Task: estimate the r2SCAN+rVV10 result for TeSe2 (space group C2/m).
Answer: magnetic moment 0.00 μB/formula unit

Q: What does r²SCAN give for YGaS2 (space group R-3m)?
A: The net moment is 0.00 μB per formula unit.

Q: What does r²SCAN give for MoOs (space group Pm-3m)?
A: The total magnetic moment per formula unit is 0.00 μB.

Task: estimate the r²SCAN result for double perovskite La2NiOsO6.
Answer: magnetic moment per formula unit 0.00 μB

Q: What does PBE give for CaSnGeF6 (space group Cc)?
A: The total spin moment is 0.00 μB per formula unit.

Task: estimate the r²SCAN result for AuCd (space group P6/mmm).
Answer: net magnetic moment 0.00 μB per formula unit

Q: What does r²SCAN give for RuGaAl (space group P4/nmm)?
A: The total spin moment is 0.00 μB per formula unit.

Q: What does r²SCAN give for AgRe2O2F6 (space group C2/m)?
A: The magnetic moment is 0.00 μB per formula unit.

Task: estimate the r²SCAN result for A15 Nb3Al.
Answer: magnetic moment 0.00 μB/formula unit

Task: estimate the r²SCAN result for Fe2(NH3)2N3H3 (space group R32).
Answer: magnetic moment 0.00 μB/formula unit

Q: What does PBEsol+U+SOC give for Fe2BiSbO8 (space group Immm) (remark: not the ground state)?
A: The net moment is 9.99 μB/formula unit.

Task: estimate the r²SCAN result for Sr16LaY7Ta8O48 (space group I4/m).
Answer: total spin moment 0.00 μB per formula unit